{"formula": "C13H18N2O4S", "sg": "P-1", "xc": "r2SCAN+rVV10", "formation energy from the elements [eV/atom]": -0.24}
{"formula": "CuSnZn", "sg": "F-43m", "xc": "DFT (r2SCAN)", "formation energy from the elements [eV/atom]": -0.01}